At the DFT-r2SCAN level, NaTmPb2 in I4/mmm shows a crystallographic density Dx of 9.41 g/cc and a density of states at the Fermi energy of 0.356 per eV per atom.

At the DFT-PBE level, CrAu in P4/mmm shows a crystallographic density Dx of 12.83 g/cc, an energy relative to competing phases of 51 meV per atom, a cohesive energy (E_coh) of 3.53 eV atom⁻¹ and a density of states at the Fermi energy of 0.27 per eV per atom.

In experiments on unstrained ZnAl2O4 (Fd-3m), the density is 4.58 g/cm³ (293 K). At the DFT-PBE level, gahnite (ZnAl2O4) (-3% isotropic strain within the (001) plane) shows a crystallographic density Dx of 4.585 g/cc, an average nearest-neighbor distance ⟨dNN⟩ of 1.907 Å, a shortest O–neighbor distance in the first coordination shell of 1.899 Å, a first-shell O bond distance (max.) of 1.957 Å and an out-of-plane strain ε⊥ for the (001) orientation of 3.238 %.

According to r2SCAN+U, NiMnSc2O6 in P21/c has a crystallographic density Dx of 5.05 g/cc and an energy relative to competing phases of 22 meV per atom.

At the DFT-PBEsol level, LaSnTaO6 in P321 shows a crystallographic density Dx of 7.31 g/cc.

At the DFT-r2SCAN level, Li3VO4 in P6_3mc shows a crystallographic density Dx of 2.70 g/cc, an energy relative to competing phases of -149 meV per atom and a cohesive energy (E_coh) of 5.15 eV atom⁻¹.

According to optB86b-vdW, NaSiO2(OH) in P1 has a crystallographic density Dx of 2.37 g/cc.

As measured, BaTa2O6 (hexagonal, P6/mmm) has a density of 7.65 g/cm³ (experimental density). According to DFT-r2SCAN, BaTa2O6 in P4/mmm has a crystallographic density Dx of 7.77 g/cc, an energy relative to competing phases of 56 meV per atom and a cohesive energy (E_coh) of 7.12 eV atom⁻¹.

At the optB86b-vdW level, double perovskite Cs2AgInBr6 shows a crystallographic density Dx of 4.83 g/cc and an energy relative to competing phases of 2 meV per atom.

At the r2SCAN+rVV10 level, RaZrS3 in I4/mcm shows a crystallographic density Dx of 5.39 g/cc and a cohesive energy (E_coh) of 5.51 eV atom⁻¹.

At the DFT-r2SCAN level, Th2V2Fe15 in R-3m shows a crystallographic density Dx of 8.59 g/cc, a cohesive energy (E_coh) of 4.80 eV atom⁻¹ and a density of states at the Fermi energy of 0.82 per eV per atom.

At the DFT-r2SCAN level, NbSi in Pnma shows a crystallographic density Dx of 6.54 g/cc, an energy relative to competing phases of 60 meV per atom, a cohesive energy (E_coh) of 6.14 eV atom⁻¹ and a density of states at the Fermi energy of 0.54 per eV per atom.

According to r2SCAN+U, BiCoO3 in Pnma (nonmagnetic calculation) has a crystallographic density Dx of 9.61 g/cc.

At the DFT-PBE level, CePd2In in P63/mmc shows a crystallographic density Dx of 9.04 g/cc, an energy relative to competing phases of 13 meV per atom, a cohesive energy (E_coh) of 4.24 eV atom⁻¹ and a density of states at the Fermi energy of 1.98 per eV per atom.

At the r2SCAN+U level, Li4Fe3F12 in P312 shows a crystallographic density Dx of 3.60 g/cc and an energy relative to competing phases of 9 meV per atom.

According to r2SCAN+rVV10, Mo5O14Cl2 in Cm has a crystallographic density Dx of 4.21 g/cc, an energy relative to competing phases of 29 meV per atom and a cohesive energy (E_coh) of 5.42 eV atom⁻¹.